orthorhombic In3GaSbAs3 [Amm2], +1.2% (100) biaxial strain / SevenNet-0 (machine-learned potential) (remark: without LO-TO splitting) / maximum zone-center phonon frequency (no LO-TO splitting) 189 1/cm
monoclinic LaCuTe2 [P2/m] / r2SCAN+rVV10 (remark: without LO-TO splitting) / maximum zone-center phonon frequency (no LO-TO splitting) 162 1/cm
ScPd6In2 [P-62m] / PET-MAD-S 1.6 (machine-learned potential) (remark: without LO-TO splitting) / maximum zone-center phonon frequency (no LO-TO splitting) 241 1/cm
tetragonal TiCu2 [P4/nmm] / PET-MAD-S 1.6 (machine-learned potential) (remark: without LO-TO splitting) / maximum zone-center phonon frequency (no LO-TO splitting) 300 1/cm
In2Ga4NP4As [P1] / r2SCAN (remark: without LO-TO splitting) / maximum zone-center phonon frequency (no LO-TO splitting) 542 1/cm
orthorhombic Li3Lu2ScPt3Ge3 [Imm2] / r2SCAN (remark: without LO-TO splitting) / maximum zone-center phonon frequency (no LO-TO splitting) 381 1/cm
hexagonal MgGeS2 [P63mc] / LDA (remark: without LO-TO splitting) / maximum zone-center phonon frequency (no LO-TO splitting) 415 1/cm
InAlO3 [R3m], +1% uniaxial strain along [11-20] / r2SCAN (remark: without LO-TO splitting) / maximum zone-center phonon frequency (no LO-TO splitting) 671 1/cm
orthorhombic AlInO2Cl2 [Pmm2] / optB88-vdW (remark: without LO-TO splitting) / maximum zone-center phonon frequency (no LO-TO splitting) 713 1/cm
orthorhombic BeCd2O3 [Imm2] / PBEsol (remark: without LO-TO splitting) / maximum zone-center phonon frequency (no LO-TO splitting) 749 1/cm
trigonal GeZr2S3Se3 [P3m1], -1.5% (10-10) biaxial strain / r2SCAN+rVV10 (remark: without LO-TO splitting) / maximum zone-center phonon frequency (no LO-TO splitting) 347 1/cm
hexagonal BaZnSi [P-6m2] / optB88-vdW (remark: without LO-TO splitting) / maximum zone-center phonon frequency (no LO-TO splitting) 251 1/cm
orthorhombic Ba2P [Pnnm] / r2SCAN (remark: without LO-TO splitting) / maximum zone-center phonon frequency (no LO-TO splitting) 190 1/cm
rhombohedral Hf5Ga2C3 [R-3m], external pressure of 8 GPa / PBEsol (remark: without LO-TO splitting) / maximum zone-center phonon frequency (no LO-TO splitting) 655 1/cm
trigonal CaMg5As4 [P-3m1], -4.5% (10-10) biaxial strain / PBEsol (remark: without LO-TO splitting) / maximum zone-center phonon frequency (no LO-TO splitting) 299 1/cm
monoclinic CsKBe2Br6 [Cm], +0.75% (100) biaxial strain / PBEsol (remark: without LO-TO splitting) / maximum zone-center phonon frequency (no LO-TO splitting) 541 1/cm